Calculated properties

Task: estimate the PET-OMAD-S (machine-learned potential) result for ZrSe [P4/nmm, #129].
Answer: lowest q = 0 optical phonon frequency ν_opt (minus sign if imaginary) 75.04 cm-1, average linear thermal expansion coefficient at 300 K 16.68 ppm/°C, average Grüneisen parameter at 300 K 1.563, Cp at 300 K 48.60 J/(mol K) and 298.15 K entropy 69.28 J/(mol K)

Q: What does PBEsol+DMFT give for Ni₃Sb [I4/mmm, #139]?
A: The electronic specific heat coefficient is 11.520 mJ/(mol K²).